[r2SCAN+U] double perovskite WMnCa₂O₆: calculated Kane parameter Ep for the transition across the lowest direct bandgap = 0.00 eV, calculated optical absorption edge minus bandgap = 0.10 eV, Δn at 589 nm = 0.055, 589 nm refractive index = 2.45
[r2SCAN+rVV10] U₃BaK₄O₁₂ [#42]: calculated Kane parameter Ep for the transition across the lowest direct bandgap = 0.00 eV